crystal & symmetry & case & method & remark & result \\
\hline
orthorhombic bismuth indate & Pna21 & (100) facet, against: GaAs & HSE06, as a correction to r2SCAN & - & surface ionization potential from the HSE06 hybrid functional 6.88 eV; surface HSE06 electron affinity 2.71 eV \\
tetragonal copper mercury aluminum selenide CuHg2AlSe4 & I-42m & (102) facet, against: water & HSE06, as a correction to r2SCAN+rVV10 & - & surface ionization potential from the HSE06 hybrid functional 5.77 eV; surface HSE06 electron affinity 4.90 eV \\
tetragonal rubidium gallium telluride RbGaTe2 & I-42d & (110) facet & HSE06, as a correction to r2SCAN+rVV10 & - & surface ionization potential from the HSE06 hybrid functional 4.92 eV; surface hybrid-functional (HSE06) electron affinity at the most stable facet 2.81 eV \\
cubic erbium magnesium selenide Er2MgSe4 & Fd-3m & (100) facet & HSE06, as a correction to r2SCAN+rVV10 & 4f levels left out & surface ionization potential from the HSE06 hybrid functional 5.94 eV; surface HSE06 electron affinity 3.76 eV \\
tetragonal mercury beryllium selenide Hg3BeSe4 & I-42m & (001) facet & HSE06, as a correction to r2SCAN+rVV10 & - & surface ionization potential from the HSE06 hybrid functional 5.57 eV; surface hybrid-functional (HSE06) electron affinity at the most stable facet 4.69 eV \\
monoclinic W5Mo3Se8S16 & C2 & (001) facet, against: water & HSE06, as a correction to r2SCAN+rVV10 & the crystal distorts in a learned potential & surface ionization potential from the HSE06 hybrid functional 5.59 eV; surface HSE06 electron affinity 3.80 eV \\
tetragonal zinc tungsten oxide Zn3WO6 & I-42m & (104) facet & HSE06, as a correction to r2SCAN+rVV10 & - & surface ionization potential from the HSE06 hybrid functional 8.23 eV; surface HSE06 electron affinity 4.66 eV \\
Al4CO4 & Cmc21 & (100) surface & HSE06, as a correction to r2SCAN+rVV10 & - & surface ionization potential from the HSE06 hybrid functional 7.25 eV; surface HSE06 electron affinity 2.06 eV \\